| Compound | Symmetry | Case | Functional | Remark | Result |
|---|---|---|---|---|---|
| H2Cd2O3 | P-3m1 | - | BEEF-vdW | - | modulus of rigidity (Hill average) 15.93 GPa; E_Hill 41.50 GPa; elastic tensor component C11 102.2 GPa; elastic tensor component C12 47.22 GPa; elastic tensor component C13 10.17 GPa |
| Ga2S2Se | Cc | - | r²SCAN shifted to the HSE06 gap | - | principal refractive index at 589 nm (20° from a) 2.54; n (E ∥ b, λ = 589 nm) 2.56; n (λ = 589 nm, E at 51° to c) 2.58 |
| F7OV3 | C2221 | - | r²SCAN+U | - | elastic constant C44 60.9 GPa; elastic constant C55 25.4 GPa; elastic constant C66 19.0 GPa |
| Cd2Mg2S3Te(11-20) slab | R3m | 10.5 Å thick film | hybrid DFT (HSE06) | - | calculated minimum vertical band gap 2.369 eV |
| Pd3ScTi | I4mm | - | DFT (r2SCAN) | - | v_F (rms) 4.40 10⁵ m/s; unscreened plasma frequency along a 4.43 eV; Drude plasma frequency for E ∥ b 4.43 eV; ħω_p,c 2.24 eV |
| Fm-3m Au(100) on I4/mmm Rb2HgO2(001) | - | - | r²SCAN+rVV10 with HSE06 band edges | this method failed a lab check: a barrier's change between two metals on one substrate | n-type SBH 2.66 eV; p-type SBH 0.733 eV |
| O5PaRbV | C2/c | - | hybrid DFT (HSE06) | - | largest unsigned sphere-projected magnetic moment among vanadium sites 0.72 μ_B |
| O4STi | Pnma | - | r²SCAN+U+rVV10 | - | ρ 3.29 g/cm^3; signed distance to the hull of all other phases (positive above) 75 meV/atom |